- Ag1 Hf4 Pd1 (space group P4/mmm): isotropic Eliashberg theory in r²SCAN Tc (isotropic Migdal–Eliashberg) 1.1 K
- B1 C1 Y2 (space group C2/m), spin-orbit: if heavy: isotropic Eliashberg theory in r²SCAN Tc (isotropic Migdal–Eliashberg) 0.0 K
- In3O4 (space group Fd-3m): isotropic Eliashberg theory in PBEsol Tc (isotropic Migdal–Eliashberg) 22.6 K
- Bi4 Pb1 Pd2 (space group I4/mmm): isotropic Eliashberg theory in PBEsol Tc (isotropic Migdal–Eliashberg) 3.4 K
- In2AlS4 (space group Fd-3m), spin-orbit: if heavy: isotropic Eliashberg theory in r²SCAN Tc (isotropic Migdal–Eliashberg) 0.2 K